Computed values

SrLa₈Co₄ (I4/m) | r2SCAN | Sr-site Vzz 0.07 ×10²¹ V/m² | asymmetry parameter of the electric field gradient at Sr 0.00 | magnitude of the Sr quadrupole coupling constant 0.508 MHz | highest nuclear quadrupole resonance frequency of strontium 0.085 MHz | Co-site Vzz 2.45 ×10²¹ V/m² | asymmetry parameter of the electric field gradient at Co 0.05